Simulation summary

- Ti5CuAl4 (space group P4/mmm): EAM (force field) (remark: without LO-TO splitting) highest zone-center phonon frequency 288 cm-1